Calculated properties

Task: estimate the optB86b-vdW result for SnGe2As3 (space group P-3m1).
Answer: net spin moment 0.0 μB per atom

Task: estimate the PBEsol+SOC result for NiCoSi (space group P4/nmm, tetragonal) (on the lattice of RuCoSi).
Answer: net spin moment 0.1 μB per atom

Task: estimate the r2SCAN result for BaCa2LaRu (space group P4/mmm, tetragonal).
Answer: net spin moment 0.2 μB per atom

Task: estimate the r2SCAN result for Mn2RhPt9 (space group P4/mmm, tetragonal).
Answer: net spin moment 0.0 μB per atom

Task: estimate the AM05 result for Ti2Fe2Rh2SiAl (space group P-4m2) (on the lattice of Ti2Fe2Rh2GaAl).
Answer: net spin moment 0.1 μB per atom

Q: What does r²SCAN-L give for CuCr5Se8 (space group F-43m, cubic) (-2.4% biaxial strain in the (001) plane)?
A: The net spin moment is 1.1 μB per atom.

Q: What does r2SCAN give for V7S8 (space group P-1, triclinic)?
A: The net spin moment is 0.2 μB per atom.

Task: estimate the r²SCAN+rVV10 result for RhMn3Ag2 (space group Amm2, orthorhombic) (remark: not the ground state).
Answer: net spin moment 2.2 μB per atom